r²SCAN with HSE06 band edges predicts that substitutional F on the S site in Mg4HgS5 (space group R3m) (lattice site 3a (0 0 0.95), growth environment most favourable for its incorporation) (remark: further charges may be stable) has a defect formation energy ΔH_D,q (q = +1, E_F = E_V) of 0.32 eV and a defect formation energy ΔH_D,q (q = -1, E_F = E_V) of 2.80 eV.

r²SCAN+rVV10 with HSE06 band edges predicts that antisite Sb on the Sr sublattice in SrSb2F12 (space group P-1) (growth conditions giving the lowest defect formation energy) (remark: further charges may be stable) has a defect formation energy ΔH_D,q (q = +2, E_F = E_V) of -3.95 eV and a defect formation energy ΔH_D,q (q = +1, E_F = E_V) of -3.11 eV.

r²SCAN with HSE06 band edges predicts that substitutional Sn on the As site in VRuAs (space group F-43m) (growth conditions giving the lowest defect formation energy) has a defect formation energy ΔH_D,q (q = 0, E_F = E_V) of 1.57 eV and a defect formation energy ΔH_D,q (q = -1, E_F = E_V) of 1.58 eV.

r²SCAN with HSE06 band edges predicts that substitutional S on the As site in IrSbAs (space group P2_1/c) (growth conditions giving the lowest defect formation energy) (remark: further charges may be stable) has a defect formation energy ΔH_D,q (q = +1, E_F = E_V) of -0.06 eV, a defect formation energy ΔH_D,q (q = 0, E_F = E_V) of 0.89 eV and a defect formation energy ΔH_D,q (q = -1, E_F = E_V) of 1.82 eV.

r²SCAN with HSE06 band edges gives an O interstitial in α-Si3N4 (space group P31c) (growth conditions giving the lowest defect formation energy) a defect formation energy ΔH_D,q (q = +1, E_F = E_V) of 4.43 eV, a defect formation energy ΔH_D,q (q = 0, E_F = E_V) of 5.43 eV, a defect formation energy ΔH_D,q (q = -1, E_F = E_V) of 8.28 eV and a defect formation energy ΔH_D,q (q = -2, E_F = E_V) of 10.72 eV.

r²SCAN+rVV10 with HSE06 band edges predicts that substitutional N on the O site in CuAsO4 (space group C2/m) (Wyckoff 4i, x = 0.44, y = 0, z = 0.14, at equilibrium with the decomposition phases) (remark: further charges may be stable) has a defect formation energy ΔH_D,q (q = +2, E_F = E_V) of 0.83 eV, a defect formation energy ΔH_D,q (q = +1, E_F = E_V) of 2.08 eV and a defect formation energy ΔH_D,q (q = -1, E_F = E_V) of 6.30 eV.

r²SCAN with HSE06 band edges predicts that a P vacancy in Zn7P10 (space group Fdd2) (16b site (0.04, 0.44, 0.86), under growth conditions most favorable to the defect) (remark: further charges may be stable) has a defect formation energy ΔH_D,q (q = +1, E_F = E_V) of 0.62 eV, a defect formation energy ΔH_D,q (q = 0, E_F = E_V) of 1.68 eV and a defect formation energy ΔH_D,q (q = -1, E_F = E_V) of 2.48 eV.

r²SCAN with HSE06 band edges gives a native Lu interstitial in M'-type LuTaO4 (growth conditions giving the lowest defect formation energy) a defect formation energy ΔH_D,q (q = +3, E_F = E_V) of -6.27 eV, a defect formation energy ΔH_D,q (q = +2, E_F = E_V) of -2.17 eV, a defect formation energy ΔH_D,q (q = +1, E_F = E_V) of 2.10 eV and a defect formation energy ΔH_D,q (q = 0, E_F = E_V) of 6.89 eV.

r²SCAN with HSE06 band edges gives a native Se interstitial in ZnBe2Se3 (space group Cc) (growth conditions giving the lowest defect formation energy) (remark: further charges may be stable) a defect formation energy ΔH_D,q (q = +2, E_F = E_V) of 2.56 eV, a defect formation energy ΔH_D,q (q = +1, E_F = E_V) of 2.94 eV, a defect formation energy ΔH_D,q (q = 0, E_F = E_V) of 3.42 eV and a defect formation energy ΔH_D,q (q = -2, E_F = E_V) of 8.87 eV.

r²SCAN with HSE06 band edges gives interstitial In in In2TiO5 (space group Pnma) (in the growth that favours it most) (remark: further charges may be stable) a defect formation energy ΔH_D,q (q = +3, E_F = E_V) of -5.76 eV.

r²SCAN with HSE06 band edges gives Mn on Al's site in AgAlO2 (space group Pna21) (in equilibrium with the phases into which the crystal would decompose) (remark: further charges may be stable) a defect formation energy ΔH_D,q (q = +2, E_F = E_V) of -0.17 eV, a defect formation energy ΔH_D,q (q = +1, E_F = E_V) of 0.47 eV and a defect formation energy ΔH_D,q (q = 0, E_F = E_V) of 2.02 eV.

r²SCAN with HSE06 band edges predicts that a native O interstitial in La2Si2O7 (space group P1) (growth conditions giving the lowest defect formation energy) (remark: further charges may be stable) has a defect formation energy ΔH_D,q (q = +2, E_F = E_V) of 1.15 eV, a defect formation energy ΔH_D,q (q = +1, E_F = E_V) of 1.64 eV, a defect formation energy ΔH_D,q (q = 0, E_F = E_V) of 2.52 eV, a defect formation energy ΔH_D,q (q = -1, E_F = E_V) of 5.47 eV and a defect formation energy ΔH_D,q (q = -2, E_F = E_V) of 8.26 eV.